cubic dilithium oxide (Li2O) [No. 225], Cu_Li center
functional: HSE06
(1+/0) thermodynamic transition level above the valence band edge: 1.81 eV
(1+/0) thermodynamic transition level below the conduction band edge: 4.84 eV

orthorhombic Ge4Se9 [No. 29], P_Se center, site 4a at 0.18 0.54 0.81
functional: DD-RSH-CAM
remark: further charges may be stable
(1+/1-) thermodynamic transition level above the valence band edge: 1.24 eV
(1+/1-) thermodynamic transition level below the conduction band edge: 1.78 eV

wurtzite MgSe [P63mc], interstitial Li
functional: r2SCAN+rVV10 with HSE06 band edges
(1+/0) thermodynamic transition level above the valence band edge: 3.62 eV
(1+/0) thermodynamic transition level below the conduction band edge: 0.07 eV

m-hafnium(IV) oxide, Sr_Hf center
functional: PBE0
remark: the host may rearrange around Sr_Hf(0)
(0/2-) thermodynamic transition level above the valence band edge: 1.59 eV

beta-Ga2O3 [C2/m], Al on Ga's site next to N on O's site
functional: r2SCAN
remark: Al_Ga–N_O(+3) has rearranged away from the named sites
(3+/1+) thermodynamic transition level above the valence band edge: 0.08 eV

monoclinic BiLaBa2O6 [No. 12], Mn_Bi center
functional: HSE06
(3+/2+) thermodynamic transition level above the valence band edge: 0.39 eV
(3+/2+) thermodynamic transition level below the conduction band edge: 3.11 eV
(2+/1+) thermodynamic transition level above the valence band edge: 0.40 eV
(2+/1+) thermodynamic transition level below the conduction band edge: 3.09 eV
(1+/1-) thermodynamic transition level above the valence band edge: 1.05 eV
(1+/1-) thermodynamic transition level below the conduction band edge: 2.45 eV

defect chalcopyrite zinc gallium telluride, v_Zn center
functional: r2SCAN+rVV10 with HSE06 band edges
(0/1-) thermodynamic transition level above the valence band edge: 0.22 eV
(0/1-) thermodynamic transition level below the conduction band edge: 1.59 eV
(1-/2-) thermodynamic transition level above the valence band edge: 0.48 eV
(1-/2-) thermodynamic transition level below the conduction band edge: 1.32 eV

ScAsS3 [Pnma], As on S's site, site 4c at 0.3 0.25 0.21
functional: HSE06
(1+/0) thermodynamic transition level above the valence band edge: 0.80 eV
(1+/0) thermodynamic transition level below the conduction band edge: 0.79 eV
(0/1-) thermodynamic transition level above the valence band edge: 1.04 eV
(0/1-) thermodynamic transition level below the conduction band edge: 0.55 eV